[r2SCAN+rVV10] rhombohedral CsIn(SeO3)2 (space group R-3m): unit cell volume (hexagonal axes, 30 atoms) = 527.4 Å³, volume per atom = 17.58 Å³
[GGA-PBEsol] ScAl3N4 (space group R3m): unit cell volume (hexagonal axes) = 273.3 Å³, number of formula units Z = 3
[r²SCAN] TiTa6Nb2 (space group P-3m1): unit cell volume (Z = 1) = 161.5 Å³, volume per atom = 17.95 Å³
[r2SCAN+SOC] TaVGe2Si2 (space group C2/m): unit cell volume = 173.8 Å³, number of atoms in the cell = 12
[LDA] trigonal Co2InGe2 (space group P-3m1): unit cell volume (Z = 1) = 72.71 Å³
[rSCAN] tetragonal SnZrO3 (space group P4mm): unit cell volume (Z = 1) = 71.94 Å³
[HSE06] monoclinic MgBe2S3 (space group Cc): unit cell volume (Z = 4) = 402.2 Å³
[r²SCAN] hexagonal Sr3Al2Si3 (space group P-62m): unit cell volume (Z = 1) = 218.1 Å³
[GGA-PBE] tetragonal LiCu3O3 (space group P4/mmm): unit cell volume (Z = 1) = 70.84 Å³
[GGA-PBE] tetragonal Ba2ZrMnO6 (space group P4/mmm): unit cell volume = 138.7 Å³, number of atoms in the cell = 10
[SevenNet-l3i5 (machine-learned potential)] trigonal Ba2ZrVS6 (space group P-3m1): unit cell volume = 244.4 Å³, number of atoms in the cell = 10
[r2SCAN+rVV10] hexagonal zirconium(I) bromide (space group P-6m2): unit cell volume (Z = 4) = 196.1 Å³, volume per atom = 24.51 Å³
[GGA-PBEsol] antifluorite dirhodium phosphide: unit cell volume (12 atoms) = 164.8 Å³
[r2SCAN+rVV10] orthorhombic Hf6ZnAg5 (space group Cmm2): unit cell volume (Z = 2) = 453.0 Å³
[GGA-PBEsol] BaGa2O4 (space group P6322): unit cell volume = 220.3 Å³, number of formula units Z = 2
[optB88-vdW] LaRh (space group P21/m): unit cell volume = 97.57 Å³, number of atoms in the cell = 4
[r2SCAN+rVV10] trigonal MnPd2O6 (space group P-31m): unit cell volume (9 atoms) = 98.37 Å³
[r2SCAN+SOC] rhombohedral Nb4Rh (space group R-3m): unit cell volume (hexagonal axes) = 255.9 Å³, number of formula units Z = 3
[r²SCAN] tetragonal BIT: unit cell volume = 475.8 Å³, number of atoms in the cell = 38
[r²SCAN] Ti (space group Cccm): unit cell volume = 206.3 Å³, number of atoms in the cell = 12
[HSE03] orthorhombic Ti5Pt3 (space group Cmmm): unit cell volume = 251.1 Å³, number of atoms in the cell = 16
[EAM (force field)] tetragonal ZrNi6Al (space group P4/mmm): unit cell volume (8 atoms) = 99.85 Å³, volume per atom = 12.48 Å³
[r²SCAN] hexagonal ZrTa3P4 (space group P-6m2): unit cell volume (Z = 1) = 132.2 Å³, volume per atom = 16.53 Å³
[HSE06+D3(BJ)] SrSb4O6Br2 (space group I4/mmm): unit cell volume (26 atoms) = 436.9 Å³